{"compound": "C12H8O4S4", "space_group": "C2221", "method": "r2SCAN+D3(BJ)", "unit-cell volume (Z = 4) [Å³]": 1202}
{"compound": "MnIr₄CuCd₂", "space_group": "P4/mmm, no. 123", "method": "DFT-r2SCAN", "cell volume [Å³]": 121.3, "number of atoms in the cell": 8}
{"compound": "ErAu₂", "space_group": "I4/mmm, no. 139", "method": "BEEF-vdW", "unit cell volume [Å³]": 127.5, "number of atoms in the cell": 6, "volume per atom [Å³]": 21.25}
{"compound": "paraelectric BaAl₂O₄", "method": "DFT-HSE06", "unit cell volume [Å³]": 208.9, "number of atoms in the cell": 14}
{"compound": "IrCu₃", "space_group": "Pnma, no. 62", "method": "DFT-r2SCAN", "unit cell volume [Å³]": 197.3, "number of formula units Z": 4}
{"compound": "CaBiSbO₄", "space_group": "Cm, no. 8", "method": "DFT (LDA)", "unit-cell volume (14 atoms) [Å³]": 219.8}
{"compound": "CoCu₃", "space_group": "P4/mmm, no. 123", "method": "MACE-MPA-0 (machine-learned potential)", "cell volume [Å³]": 46.97, "number of atoms in the cell": 4}
{"compound": "La₂CuNpS₅", "space_group": "Cmc2₁, no. 36", "method": "DFT-r2SCAN", "conventional cell volume [Å³]": 812.2, "number of formula units Z": 4}
{"compound": "ordered Hf₀.₇₅Zr₀.₂₅O₂", "space_group": "I4̄2m, no. 121", "method": "DFT-PBE", "cell volume V [Å³]": 271.3, "number of atoms in the cell": 24}
{"compound": "alpha-quartz SiO2", "space_group": "P3221", "method": "SevenNet-0 (machine-learned potential)", "cell volume [Å³]": 120.3, "number of atoms in the cell": 9}
{"compound": "Ca₂La₂O₅", "space_group": "C2/m, no. 12", "method": "DFT-r2SCAN", "volume of the unit cell [Å³]": 2242, "number of formula units Z": 16}
{"compound": "Cd₂Hg₄Se₃S₃", "space_group": "P1, no. 1", "method": "PET-MAD-S 1.6 (machine-learned potential)", "unit cell volume [Å³]": 331.3, "number of formula units Z": 1, "volume per atom [Å³]": 27.61}
{"compound": "Cr2Mn3SiC", "space_group": "Fd-3m", "method": "DFT-r2SCAN", "cell volume V (112 atoms) [Å³]": 1338}
{"compound": "SnVF₆", "space_group": "R3̄, no. 148", "method": "r2SCAN+U", "cell volume V (hexagonal axes, 24 atoms) [Å³]": 330.2}
{"compound": "TiPtAl₂", "space_group": "P4/mmm, no. 123", "method": "PET-OMat-S (machine-learned potential)", "unit-cell volume (4 atoms) [Å³]": 62.05}
{"compound": "Na₃Ag₃O₂I₂", "space_group": "P4̄m2, no. 115", "method": "MACE-MPA-0 (machine-learned potential)", "cell volume V [Å³]": 205.3, "number of formula units Z": 1}